formula & case & method & lowest optical phonon at the zone centre (negative if imaginary) [cm⁻¹] & mean linear thermal expansion coefficient at 300 K [10⁻⁶/K] & mean Grüneisen parameter at 300 K & heat capacity at constant pressure at 300 K [J/(mol K)] & entropy at 298.15 K [J/(mol K)] & experimental value \\
\hline
tetragonal KHF$_{2}$ & at 4 GPa & PBEsol & 93.37 & 24.52 & 1.521 & 71.04 & 90.20 & KHF2 (I4/mcm) at ambient pressure: standard entropy 104.3 J/(mol K) (298 K); KHF2 (tetragonal, I4/mcm) at ambient pressure: heat capacity 76.82 J/(mol K) (298 K) \\